Calculated properties

formula; space group; functional; result
C₅H₆BrClN₄; C2/c; r2SCAN+rVV10; "unit-cell volume 1476 Å³; number of formula units Z 8"
CsBaCuF₅; C2/c; DFT-r2SCAN; unit-cell volume (32 atoms) 700.5 Å³
chalcopyrite zinc tin arsenide; I-42d; MACE-MPA-0 (machine-learned potential); unit-cell volume (16 atoms) 419.4 Å³
Si4O7; R-3; r2SCAN+U; "unit-cell volume (hexagonal axes) 510.2 Å³; number of atoms in the cell 33"